{"formula": "Ba2ThZrS6", "sg": "P21/c", "xc": "r2SCAN+rVV10", "size of the Th NMR quadrupolar coupling C_Q [MHz]": 258, "highest Th NQR frequency [MHz]": 70.5, "electric field gradient V_zz at Zr [×10²¹ V/m²]": 1.34, "asymmetry parameter of the electric field gradient at Zr": 0.31, "size of the Zr NMR quadrupolar coupling C_Q [MHz]": 5.68, "highest Zr NQR frequency [MHz]": 1.67}
{"formula": "V2Mo5Cr", "sg": "Pbam", "xc": "DFT-r2SCAN", "size of the Cr NMR quadrupolar coupling C_Q [MHz]": 4.78, "highest Cr NQR frequency [MHz]": 2.40}
{"formula": "Ba2Pd5Ge4", "sg": "Fmmm", "xc": "DFT-r2SCAN", "size of the Ge NMR quadrupolar coupling C_Q [MHz]": 23.9, "highest Ge NQR frequency [MHz]": 3.75}
{"formula": "RbPbInCl6", "sg": "P-31c", "xc": "r2SCAN+rVV10", "size of the Cl NMR quadrupolar coupling C_Q [MHz]": 19.5, "highest Cl NQR frequency [MHz]": 10.5}